When PtSeS in P2/m (ordered P2/m structure with 67% unlike-atom pairs) is calculated with LDA (remark: doubtful: it includes the strain energy of another functional's geometry), the formation energy is -0.40 eV per atom.